Computed values

monoclinic W₃Ag (#10) by MACE-MPA-0 (machine-learned potential) -> unit cell volume 64.47 Å³, number of atoms in the cell 4
monoclinic Y₂BiSbS₆ (#6) by PBEsol -> unit cell volume 228.1 Å³, number of atoms in the cell 10, volume per atom 22.81 Å³
RbNaCdO2 (C2/c) by r2SCAN+D3(BJ)-ATM -> unit cell volume 354.3 Å³, number of atoms in the cell 20
tetragonal Sr₂VWO₆ (#87) by HSE06 -> unit cell volume 247.8 Å³, number of atoms in the cell 20, volume per atom 12.39 Å³
LaY5Sb6 (C2/m) by r²SCAN -> unit cell volume (Z = 2) 740.2 Å³
B3AlNAsP2 (Pm) by r²SCAN -> unit cell volume 97.76 Å³, number of formula units Z 1
orthorhombic Ta₁₁Nb (#65) by r²SCAN -> unit cell volume (Z = 2) 433.2 Å³, volume per atom 18.05 Å³
tetragonal Cs₂Mg₂PSb (#99) by PBEsol -> unit cell volume (6 atoms) 190.0 Å³, volume per atom 31.66 Å³